Calculated properties

Task: estimate the HSE06+D3(BJ) result for orthorhombic GeSeTe (space group Immm) (pressurized to 1.5 GPa).
Answer: density of states N(E) averaged over approximately E_F ± 0.2 eV 0.120 states/eV per atom

Task: estimate the r2SCAN+U result for monoclinic Na3Cr2MoO6 (space group C2/m).
Answer: electron DOS effective mass 2.4 m_e, effective DOS N_c (T = 300 K) 9.6e+19 per cm³, splitting between the lowest CB and the next like-spin CB 0.23 eV, energy offset to the CBM of the other spin channel 0.85 eV, effective mass of holes 2.8 m_e and m*_DOS,h 2.3 m_e

Task: estimate the r2SCAN meta-GGA result for tetragonal Cr3Mn (space group P4/mmm).
Answer: wavelength of the dip in R(λ) 570 nm and reflectance at the dip 41 %

Q: What does PBEsol+DMFT give for a neutral Co vacancy (site 2 of 3) in CrCo7 (space group P-6m2) (24-atom cell)?
A: The long-time d-shell moment in the paramagnet (maximum over sites) is 0.693 μB and the max. instantaneous d moment is 2.178 μB.